| formula | symmetry | functional | result |
|---|---|---|---|
| ReBr3 | R-3m | r2SCAN+rVV10 | per cent change in a-axis length for a unit-cell volume change of 1 per cent 0.08; Δc/c0 in percent at a ΔV/V0 of 1% 0.85 |
| wurtzite aluminum antimonide | - | r2SCAN+rVV10 | per cent change in a-axis length for a unit-cell volume change of 1 per cent 0.34; Δc/c0 in percent at a ΔV/V0 of 1% 0.32 |
| sulfur trioxide (SO3) | P21/c, no. 14 | r2SCAN+rVV10 | per cent change in a-axis length for a unit-cell volume change of 1 per cent 0.36; Δb/b (%) per 1% ΔV/V 0.15; Δc/c0 in percent at a ΔV/V0 of 1% 0.49 |
| PZT 50/50 (Pb2ZrTiO6) | Cm, no. 8 | r2SCAN | per cent change in a-axis length for a unit-cell volume change of 1 per cent 0.57; Δb/b (%) per 1% ΔV/V 0.30; Δc/c0 in percent at a ΔV/V0 of 1% 0.12 |
| Ti3O3N2 | Cm | r2SCAN | per cent change in a-axis length for a unit-cell volume change of 1 per cent 0.40; Δb/b (%) per 1% ΔV/V 0.22; Δc/c0 in percent at a ΔV/V0 of 1% 0.38 |
| Sn2Nb2O7 | C2/m, no. 12 | r2SCAN | per cent change in a-axis length for a unit-cell volume change of 1 per cent 0.02; Δb/b (%) per 1% ΔV/V 0.83; Δc/c0 in percent at a ΔV/V0 of 1% 0.16 |
| MnCrF5 | C2/c, no. 15 | r2SCAN+U | per cent change in a-axis length for a unit-cell volume change of 1 per cent 0.30; Δb/b (%) per 1% ΔV/V 0.41; Δc/c0 in percent at a ΔV/V0 of 1% 0.32 |
| Ni2GeSi | Pmc21, no. 26 | r2SCAN | per cent change in a-axis length for a unit-cell volume change of 1 per cent 0.30; Δb/b (%) per 1% ΔV/V 0.43; Δc/c0 in percent at a ΔV/V0 of 1% 0.26 |
| YPd2Ge2 | I4/mmm, no. 139 | r2SCAN | per cent change in a-axis length for a unit-cell volume change of 1 per cent 0.41; Δc/c0 in percent at a ΔV/V0 of 1% 0.18 |
| AgCu3F6 | C2/m, no. 12 | r2SCAN | per cent change in a-axis length for a unit-cell volume change of 1 per cent 0.00; Δb/b (%) per 1% ΔV/V 0.01; Δc/c0 in percent at a ΔV/V0 of 1% 0.94 |
| BaY2PdO5 | P4/mbm, no. 127 | r2SCAN | per cent change in a-axis length for a unit-cell volume change of 1 per cent 0.36; Δc/c0 in percent at a ΔV/V0 of 1% 0.28 |
| BaPdS2 | Cmcm, no. 63 | r2SCAN+rVV10 | per cent change in a-axis length for a unit-cell volume change of 1 per cent 0.35; Δb/b (%) per 1% ΔV/V 0.28; Δc/c0 in percent at a ΔV/V0 of 1% 0.38 |
| CrBe12 | I4/mmm, no. 139 | r2SCAN | per cent change in a-axis length for a unit-cell volume change of 1 per cent 0.34; Δc/c0 in percent at a ΔV/V0 of 1% 0.32 |
| trititanium aluminide (Ti3Al) | P63/mmc, no. 194 | r2SCAN | per cent change in a-axis length for a unit-cell volume change of 1 per cent 0.35; Δc/c0 in percent at a ΔV/V0 of 1% 0.30 |
| C11b molybdenum digermanide | - | r2SCAN | per cent change in a-axis length for a unit-cell volume change of 1 per cent 0.34; Δc/c0 in percent at a ΔV/V0 of 1% 0.33 |
| ditellurium pentoxide (Te2O5) | P21, no. 4 | r2SCAN | per cent change in a-axis length for a unit-cell volume change of 1 per cent 0.15; Δb/b (%) per 1% ΔV/V 0.25; Δc/c0 in percent at a ΔV/V0 of 1% 0.44 |
| Ruddlesden–Popper Sr2FeO3F | - | r2SCAN+U | per cent change in a-axis length for a unit-cell volume change of 1 per cent 0.32; Δc/c0 in percent at a ΔV/V0 of 1% 0.37 |
| CaCO3-IIIb | P-1 | r2SCAN | per cent change in a-axis length for a unit-cell volume change of 1 per cent 0.31; Δb/b (%) per 1% ΔV/V 0.15; Δc/c0 in percent at a ΔV/V0 of 1% 0.27 |
| scheelite zirconium germanate | - | r2SCAN | per cent change in a-axis length for a unit-cell volume change of 1 per cent 0.26; Δc/c0 in percent at a ΔV/V0 of 1% 0.48 |
| AgZn2AlS4 | I-42m, no. 121 | r2SCAN | per cent change in a-axis length for a unit-cell volume change of 1 per cent 0.33; Δc/c0 in percent at a ΔV/V0 of 1% 0.33 |
| Sr4Mn3O10 | Cmce | r2SCAN+U | per cent change in a-axis length for a unit-cell volume change of 1 per cent 0.31; Δb/b (%) per 1% ΔV/V 0.24; Δc/c0 in percent at a ΔV/V0 of 1% 0.46 |
| strontium diazenide (SrN2) | I4/mmm, no. 139 | r2SCAN | per cent change in a-axis length for a unit-cell volume change of 1 per cent 0.39; Δc/c0 in percent at a ΔV/V0 of 1% 0.21 |
| Yb2Sn | P63/mmc | r2SCAN | per cent change in a-axis length for a unit-cell volume change of 1 per cent 0.27; Δc/c0 in percent at a ΔV/V0 of 1% 0.45 |
| Ti3Se | Cmcm | r2SCAN | per cent change in a-axis length for a unit-cell volume change of 1 per cent 0.37; Δb/b (%) per 1% ΔV/V 0.35; Δc/c0 in percent at a ΔV/V0 of 1% 0.28 |